First-principles data

Crystal  Symmetry  Functional  Result
AlHTe  Pnma  r2SCAN+rVV10  cell volume V (12 atoms) 254.8 Å³; volume per atom 21.23 Å³
InScSe2  R-3m  SOGGA  cell volume V (hexagonal axes, 12 atoms) 285.8 Å³
Li4SrPb3N4  I-42m  DFT-PBE  cell volume V 422.6 Å³; number of formula units Z 2
Nb2CN  P3m1  optB88-vdW  cell volume V (4 atoms) 55.78 Å³
Ag8Ni  I4/mmm  hybrid DFT (HSE06)  cell volume V 303.5 Å³; number of formula units Z 2; volume per atom 16.86 Å³
OTl2  R-3m  r2SCAN+D3(BJ)  cell volume V (hexagonal axes) 411.8 Å³; number of atoms in the cell 18
AlPSiS  P3m1  r2SCAN+rVV10  cell volume V 85.14 Å³; number of atoms in the cell 4; volume per atom 21.29 Å³
cubic BaO3Zr  Pm-3m  BLYP  cell volume V 77.85 Å³; number of formula units Z 1